Calculated properties

When Zn2CoWO6 (R3) is calculated with r2SCAN+U, the isochoric heat capacity CV at T = 50 K is 36 J/(mol K), the isochoric heat capacity CV at T = 100 K is 88 J/(mol K), the isochoric heat capacity CV at T = 200 K is 158 J/(mol K), the isochoric heat capacity CV at T = 298 K is 194 J/(mol K), the isochoric heat capacity CV at T = 600 K is 232 J/(mol K) and the isochoric heat capacity CV at T = 1000 K is 243 J/(mol K).
When Ti3C2N (Immm) is calculated with r2SCAN meta-GGA, the formation energy relative to the convex hull is 0.0 meV atom⁻¹, the cohesion energy is 7.02 eV atom⁻¹, the density of states at the Fermi level is 0.25 per eV per atom, the band-structure Sommerfeld coefficient γ_band is 3.54 mJ/(mol K²) and the crystallographic density Dx is 5.08 g/cm³.
When MgLuYAl (F-43m) is calculated with r2SCAN meta-GGA, the min. optical phonon freq. at Γ (imag. as negative) is 136.5 cm^-1, the average linear thermal expansion coefficient at 300 K is 11.84 ppm/°C, the Grüneisen parameter at 300 K is 1.287, the constant-pressure heat capacity at 300 K is 96.80 J/(mol K) and the standard entropy at 298.15 K is 141.20 J/(mol K).
When MgFeF6 (P-1) is calculated with r2SCAN+U, the vib. entropy (50 K) is 11.2 J/(mol K), the vib. entropy (100 K) is 44.8 J/(mol K), the vib. entropy (200 K) is 117.6 J/(mol K), the vib. entropy (298 K) is 177.6 J/(mol K), the vib. entropy (600 K) is 302.4 J/(mol K) and the vib. entropy (1000 K) is 400.8 J/(mol K).
We ran r2SCAN meta-GGA on VWMoMn (F-43m) and found that its formation energy relative to the convex hull is 105 meV atom⁻¹, its cohesion energy is 5.39 eV atom⁻¹, its density of states at the Fermi level is 0.63 per eV per atom, its band-structure Sommerfeld coefficient γ_band is 5.88 mJ/(mol K²), its crystallographic density Dx is 11.15 g/cm³ and its E_form (SOC) is -0.008 eV atom⁻¹.
We ran r2SCAN+rVV10 on NaMn2Te4 (R-3m) and found that its formation energy relative to the convex hull is 21 meV atom⁻¹, its cohesion energy is 3.16 eV atom⁻¹, its density of states at the Fermi level is 0.22 per eV per atom, its band-structure Sommerfeld coefficient γ_band is 3.64 mJ/(mol K²), its crystallographic density Dx is 5.83 g/cm³ and its E_form (SOC) is -0.574 eV atom⁻¹.
We ran PBEsol+DMFT on Zr6CrSb2 (P-62m) ([1-100] axis strained uniaxially by -1.5%) and found that its linear specific heat coefficient γ is 17.415 mJ/(mol K²).
We ran r2SCAN meta-GGA on LaCoSn2 (Pnma) and found that its formation energy relative to the convex hull is 59 meV atom⁻¹, its cohesion energy is 4.28 eV atom⁻¹, its density of states at the Fermi level is 0.24 per eV per atom, its band-structure Sommerfeld coefficient γ_band is 2.24 mJ/(mol K²), its crystallographic density Dx is 7.42 g/cm³ and its E_form (SOC) is -0.488 eV atom⁻¹.
When Y2Au2Zn (P4/mbm) is calculated with r2SCAN meta-GGA, the formation energy relative to the convex hull is 97 meV atom⁻¹, the cohesion energy is 4.05 eV atom⁻¹, the density of states at the Fermi level is 0.80 per eV per atom, the band-structure Sommerfeld coefficient γ_band is 9.45 mJ/(mol K²), the crystallographic density Dx is 9.38 g/cm³ and the E_form (SOC) is -0.768 eV atom⁻¹.
When Sc5Ir4Sn (P4/mmm) is calculated with r2SCAN meta-GGA, the formation energy relative to the convex hull is 17 meV atom⁻¹, the cohesion energy is 6.21 eV atom⁻¹, the density of states at the Fermi level is 0.24 per eV per atom, the band-structure Sommerfeld coefficient γ_band is 5.7 mJ/(mol K²), the crystallographic density Dx is 10.31 g/cm³ and the E_form (SOC) is -1.005 eV atom⁻¹.
When Cu6Sn5 co-doped with Pt (2 of 12 Cu sites) and Ga (1 of 10 Sn sites) is calculated with r2SCAN meta-GGA, the (V_compound − V_elements)/V_elements is -5.82 %, the ΔHf is -0.165 eV/atom and the energy relative to competing phases is 0.019 eV/atom.
We ran PBEsol+DMFT on a (0001)-oriented Ti6Bi2N surface (P-3m1) (slab thickness = 4.8 Å) and found that its linear specific heat coefficient γ is 63.792 mJ/(mol K²).